Simulation summary

Within r²SCAN, a ZrTi2Ga4(100) slab (I4/mmm, #139) (2 Ga termination above ZrTi2) is found to have an outer atoms move out from slab middle (Ga) of -0.02 Å. a BaAlGe(0001) slab (P-6m2, #187) (a half layer of Ba termination above AlGe) was studied in r²SCAN, where its outer atoms move out from slab middle (Ba) equals -0.20 Å. Within r²SCAN, a χ-Fe5C2(001) slab (FeC termination above Fe) is found to have an outer atoms move out from slab middle (Fe) of -0.13 Å and an outer atoms move out from slab middle (C) of -0.16 Å.